DFT results

Si0.375Ge0.625/Si0.9375Ge0.0625 on Si0.75Ge0.25(001); HSE06 + SOC; conduction-band offset (Si₀.₉₃₇₅Ge₀.₀₆₂₅ minus Si₀.₃₇₅Ge₀.₆₂₅) -0.338 eV; valence-band offset (Si₀.₃₇₅Ge₀.₆₂₅ minus Si₀.₉₃₇₅Ge₀.₀₆₂₅) 0.502 eV; theoretical bandgap of Si₀.₃₇₅Ge₀.₆₂₅ 0.814 eV; theoretical bandgap of Si₀.₉₃₇₅Ge₀.₀₆₂₅ 0.978 eV
AlₓGa₁₋ₓP (x = 0.25)/AlₓGa₁₋ₓP (x = 0.4375) heterojunction, pseudomorphic on GaP(001); HSE06 + SOC; conduction-band offset (Al₀.₄₃₇₅Ga₀.₅₆₂₅P minus Al₀.₂₅Ga₀.₇₅P) -0.115 eV; valence-band offset (Al₀.₂₅Ga₀.₇₅P minus Al₀.₄₃₇₅Ga₀.₅₆₂₅P) 0.105 eV; theoretical bandgap of Al₀.₂₅Ga₀.₇₅P 2.226 eV; theoretical bandgap of Al₀.₄₃₇₅Ga₀.₅₆₂₅P 2.216 eV
Zn₀.₃₇₅Mg₀.₆₂₅S₀.₅₆₂₅Te₀.₄₃₇₅/ZnS₁₋ₓTeₓ (x = 0.8125) heterojunction, pseudomorphic on InP(001); HSE06 + SOC; conduction-band offset (ZnS₀.₁₈₇₅Te₀.₈₁₂₅ minus Zn₀.₃₇₅Mg₀.₆₂₅S₀.₅₆₂₅Te₀.₄₃₇₅) 0.102 eV; valence-band offset (Zn₀.₃₇₅Mg₀.₆₂₅S₀.₅₆₂₅Te₀.₄₃₇₅ minus ZnS₀.₁₈₇₅Te₀.₈₁₂₅) -0.725 eV; theoretical bandgap of Zn₀.₃₇₅Mg₀.₆₂₅S₀.₅₆₂₅Te₀.₄₃₇₅ 2.492 eV; theoretical bandgap of ZnS₀.₁₈₇₅Te₀.₈₁₂₅ 1.869 eV
In₀.₁₂₅Al₀.₅Ga₀.₃₇₅As₀.₉₃₇₅P₀.₀₆₂₅/GaAs heterojunction, pseudomorphic on GaAs(001); HSE06 + SOC; conduction-band offset (GaAs minus In₀.₁₂₅Al₀.₅Ga₀.₃₇₅As₀.₉₃₇₅P₀.₀₆₂₅) -0.305 eV; valence-band offset (In₀.₁₂₅Al₀.₅Ga₀.₃₇₅As₀.₉₃₇₅P₀.₀₆₂₅ minus GaAs) -0.275 eV; theoretical bandgap of In₀.₁₂₅Al₀.₅Ga₀.₃₇₅As₀.₉₃₇₅P₀.₀₆₂₅ 1.885 eV; theoretical bandgap of GaAs 1.304 eV
BaₓCa₁₋ₓSnO₃ (x = 0.5)/Ba₀.₅Ca₀.₅Zr₀.₂₅Hf₀.₇₅O₃ heterojunction, pseudomorphic on Ba₀.₅Ca₀.₅SnO₃(001); a dielectric-dependent hybrid + SOC (remark: this method failed a lab check: barrier for electrons); conduction-band offset (Ba₀.₅Ca₀.₅Zr₀.₂₅Hf₀.₇₅O₃ minus Ba₀.₅Ca₀.₅SnO₃) 2.046 eV
In₀.₈₁₂₅Al₀.₁₈₇₅As₀.₀₆₂₅P₀.₉₃₇₅/InP heterojunction, pseudomorphic on InP(001); HSE06 + SOC; conduction-band offset (InP minus In₀.₈₁₂₅Al₀.₁₈₇₅As₀.₀₆₂₅P₀.₉₃₇₅) -0.221 eV; valence-band offset (In₀.₈₁₂₅Al₀.₁₈₇₅As₀.₀₆₂₅P₀.₉₃₇₅ minus InP) -0.024 eV; theoretical bandgap of In₀.₈₁₂₅Al₀.₁₈₇₅As₀.₀₆₂₅P₀.₉₃₇₅ 1.630 eV; theoretical bandgap of InP 1.384 eV
GaAs/Al₀.₇₅Ga₀.₂₅As₀.₅P₀.₅ heterojunction, pseudomorphic on GaAs(110); HSE06 + SOC; conduction-band offset (Al₀.₇₅Ga₀.₂₅As₀.₅P₀.₅ minus GaAs) 0.085 eV; valence-band offset (GaAs minus Al₀.₇₅Ga₀.₂₅As₀.₅P₀.₅) 0.599 eV; theoretical bandgap of GaAs 1.304 eV; theoretical bandgap of Al₀.₇₅Ga₀.₂₅As₀.₅P₀.₅ 1.989 eV
AlₓGa₁₋ₓN (x = 0.1875)/In₀.₂₅Al₀.₁₂₅Ga₀.₆₂₅N heterojunction, pseudomorphic on Al₀.₁₈₇₅Ga₀.₈₁₂₅N(0001); HSE06 + SOC; conduction-band offset (In₀.₂₅Al₀.₁₂₅Ga₀.₆₂₅N minus Al₀.₁₈₇₅Ga₀.₈₁₂₅N) -0.773 eV; theoretical bandgap of Al₀.₁₈₇₅Ga₀.₈₁₂₅N 3.60 eV; theoretical bandgap of In₀.₂₅Al₀.₁₂₅Ga₀.₆₂₅N 2.44 eV
Zn₀.₅₆₂₅Cd₀.₄₃₇₅S₀.₆₈₇₅Se₀.₃₁₂₅/Zn₀.₄₃₇₅Mg₀.₅₆₂₅S₀.₉₃₇₅Te₀.₀₆₂₅ heterojunction, pseudomorphic on ZnSe(001); HSE06 + SOC; conduction-band offset (Zn₀.₄₃₇₅Mg₀.₅₆₂₅S₀.₉₃₇₅Te₀.₀₆₂₅ minus Zn₀.₅₆₂₅Cd₀.₄₃₇₅S₀.₆₈₇₅Se₀.₃₁₂₅) 0.745 eV; valence-band offset (Zn₀.₅₆₂₅Cd₀.₄₃₇₅S₀.₆₈₇₅Se₀.₃₁₂₅ minus Zn₀.₄₃₇₅Mg₀.₅₆₂₅S₀.₉₃₇₅Te₀.₀₆₂₅) 0.207 eV; theoretical bandgap of Zn₀.₅₆₂₅Cd₀.₄₃₇₅S₀.₆₈₇₅Se₀.₃₁₂₅ 2.286 eV; theoretical bandgap of Zn₀.₄₃₇₅Mg₀.₅₆₂₅S₀.₉₃₇₅Te₀.₀₆₂₅ 3.238 eV
Hg0.3125Cd0.6875S0.625Te0.375/ZnTe on GaSb(001); HSE06 + SOC; conduction-band offset (ZnTe minus Hg₀.₃₁₂₅Cd₀.₆₈₇₅S₀.₆₂₅Te₀.₃₇₅) 1.466 eV; valence-band offset (Hg₀.₃₁₂₅Cd₀.₆₈₇₅S₀.₆₂₅Te₀.₃₇₅ minus ZnTe) -0.326 eV; theoretical bandgap of Hg₀.₃₁₂₅Cd₀.₆₈₇₅S₀.₆₂₅Te₀.₃₇₅ 0.818 eV; theoretical bandgap of ZnTe 1.959 eV
Al0.125Ga0.875Sb/GaAs0.25Sb0.75 on GaSb(001); HSE06 + SOC; conduction-band offset (GaAs₀.₂₅Sb₀.₇₅ minus Al₀.₁₂₅Ga₀.₈₇₅Sb) -0.366 eV; valence-band offset (Al₀.₁₂₅Ga₀.₈₇₅Sb minus GaAs₀.₂₅Sb₀.₇₅) -0.025 eV; theoretical bandgap of Al₀.₁₂₅Ga₀.₈₇₅Sb 0.716 eV; theoretical bandgap of GaAs₀.₂₅Sb₀.₇₅ 0.325 eV
GaAs₁₋ₓPₓ (x = 0.3125)/Hg₀.₁₈₇₅Zn₀.₃₇₅Cd₀.₁₂₅Mg₀.₃₁₂₅S heterojunction, pseudomorphic on GaAs(110); HSE06 + SOC (remark: this method failed a lab check: barrier for electrons); conduction-band offset (Hg₀.₁₈₇₅Zn₀.₃₇₅Cd₀.₁₂₅Mg₀.₃₁₂₅S minus GaAs₀.₆₈₇₅P₀.₃₁₂₅) -0.285 eV
Si0.4375Ge0.5625/Si0.96875Ge0.03125 on Si(001); HSE06 + SOC; conduction-band offset (Si₀.₉₆₈₇₅Ge₀.₀₃₁₂₅ minus Si₀.₄₃₇₅Ge₀.₅₆₂₅) -0.189 eV; valence-band offset (Si₀.₄₃₇₅Ge₀.₅₆₂₅ minus Si₀.₉₆₈₇₅Ge₀.₀₃₁₂₅) 0.556 eV; theoretical bandgap of Si₀.₄₃₇₅Ge₀.₅₆₂₅ 0.731 eV; theoretical bandgap of Si₀.₉₆₈₇₅Ge₀.₀₃₁₂₅ 1.10 eV
GaAs₁₋ₓSbₓ (x = 0.375)/GaAs heterojunction, pseudomorphic on GaAs(001); HSE06 + SOC; conduction-band offset (GaAs minus GaAs₀.₆₂₅Sb₀.₃₇₅) -0.101 eV; valence-band offset (GaAs₀.₆₂₅Sb₀.₃₇₅ minus GaAs) 0.547 eV; theoretical bandgap of GaAs₀.₆₂₅Sb₀.₃₇₅ 0.859 eV; theoretical bandgap of GaAs 1.304 eV
GaAs0.9375Sb0.0625/Al0.9375Ga0.0625As0.8125Sb0.1875 on GaAs(001); HSE06 + SOC; conduction-band offset (Al₀.₉₃₇₅Ga₀.₀₆₂₅As₀.₈₁₂₅Sb₀.₁₈₇₅ minus GaAs₀.₉₃₇₅Sb₀.₀₆₂₅) 0.074 eV; valence-band offset (GaAs₀.₉₃₇₅Sb₀.₀₆₂₅ minus Al₀.₉₃₇₅Ga₀.₀₆₂₅As₀.₈₁₂₅Sb₀.₁₈₇₅) 0.297 eV; theoretical bandgap of GaAs₀.₉₃₇₅Sb₀.₀₆₂₅ 1.133 eV; theoretical bandgap of Al₀.₉₃₇₅Ga₀.₀₆₂₅As₀.₈₁₂₅Sb₀.₁₈₇₅ 1.505 eV
InₓGa₁₋ₓAs (x = 0.125)/In₀.₁₂₅Al₀.₃₁₂₅Ga₀.₅₆₂₅As heterojunction, pseudomorphic on InP(001); HSE06 + SOC; conduction-band offset (In₀.₁₂₅Al₀.₃₁₂₅Ga₀.₅₆₂₅As minus In₀.₁₂₅Ga₀.₈₇₅As) 0.316 eV; valence-band offset (In₀.₁₂₅Ga₀.₈₇₅As minus In₀.₁₂₅Al₀.₃₁₂₅Ga₀.₅₆₂₅As) 0.174 eV; theoretical bandgap of In₀.₁₂₅Ga₀.₈₇₅As 0.616 eV; theoretical bandgap of In₀.₁₂₅Al₀.₃₁₂₅Ga₀.₅₆₂₅As 1.11 eV